Task: estimate the r²SCAN+rVV10 result for MgO (100) [Fm$\bar{3}$m] on a W (100) [Im$\bar{3}$m] substrate (remark: an idealized interface; this method failed its lab check).
Answer: inverse interface capacitance (electronic response only) -0.2 m²/F and clamped-ion equivalent oxide thickness change ΔEOT -0.1 Å

Q: What does r²SCAN+rVV10 give for ZnGa$_{2}$O$_{4}$ (110) [Fd$\bar{3}$m] on a FeCo (110) [Pm$\bar{3}$m] substrate (remark: carriers leaked into the film; an idealized interface; this method failed its lab check)?
A: The inverse interface capacitance (electronic response only) is -2.5 m²/F and the clamped-ion equivalent oxide thickness change ΔEOT is -0.9 Å.

Q: What does r²SCAN+rVV10 give for HfO$_{2}$ (100) [Pca2$_{1}$] on a NbN (100) [Fm$\bar{3}$m] substrate (remark: an idealized interface; this method failed its lab check)?
A: The inverse interface capacitance (electronic response only) is 0.6 m²/F and the clamped-ion equivalent oxide thickness change ΔEOT is 0.2 Å.